Q: What does DFT-PBE give for Eu2NBr2 (P-3m1)?
A: The conventional cell volume is 138.6 Å³ and the number of atoms in the cell is 5.